First-principles data

Nb3B4(001) (Immm)/YF3(010) (Pnma) was studied in r2SCAN+rVV10 with HSE06 band edges (remark: this method failed a lab check: a barrier's change between two metals on one substrate), where its electron barrier height equals 2.77 eV and its hole barrier height equals 7.54 eV. Within DFT-r2SCAN, BaMg4Al in Pmma is found to have an electron occupation of the 5p subshell per barium atom of 6.0, a mean energy of the filled barium 5p states measured from the Fermi level of -14.00 eV, an electron occupation of the 3p subshell per aluminum atom of 3.9 and a mean energy of the filled aluminum 3p states measured from the Fermi level of -2.09 eV.